Within r2SCAN, YPt2GaGe (P4/nmm) is found to have a formation energy of -1.0 eV per atom.
Within r²SCAN+U, Ba4CoRe2O12 (R-3m) is found to have a bulk over shear modulus of 2.08, a longitudinal sound speed of 4.89 km/s, a transverse sound speed of 2.64 km/s, a mean sound speed of 2.95 km/s, a Debye temperature of 366 K and a minimum lattice thermal conductivity of 0.98 W/(m K).
Within r2SCAN, EuGaAl3 (I4mm) is found to have a reflectance (450 nm) of 58 %, a reflectance (550 nm) of 57 %, a reflectance (633 nm) of 53 % and a reflectance (650 nm) of 53 %.
BiSnCa2 (P4/mmm) was studied in r²SCAN+rVV10, where its unscreened plasma energy of free electrons equals 6.34 eV, its least unscreened plasma energy over polarisations equals 2.99 eV, its lowest plasmon equals 11.27 eV, its plasmonic quality −ε1/ε2 at 633 nm equals 0.46, its sunlight absorbed by an opaque piece equals 37 % and its daylight through a 10 nm film equals 53 %.